Computed values

La2PdAu3In4 in P-4m2 by DFT-r2SCAN -> mean Bader charge (La) 1.64 e, mean Bader charge (Pd) -0.78 e, mean Bader charge (Au) -1.24 e, mean Bader charge (In) 0.30 e
cubic MoFe$_4$Cu in F$\bar{4}$3m by DFT-r2SCAN -> mean Bader charge (Mo) 0.50 e, mean Bader charge (Fe) -0.10 e, mean Bader charge (Cu) -0.12 e
orthorhombic Sc$_3$RhGa$_5$ in Amm2 by DFT-r2SCAN -> mean Bader charge (Sc) 1.50 e, mean Bader charge (Rh) -1.23 e, mean Bader charge (Ga) -0.65 e
triclinic K$_2$U$_3$O$_8$(SeO$_3$)$_2$ in P$\bar{1}$ by DFT-r2SCAN -> mean Bader charge (K) 0.89 e, mean Bader charge (U) 3.06 e, mean Bader charge (Se) 2.11 e, mean Bader charge (O) -1.08 e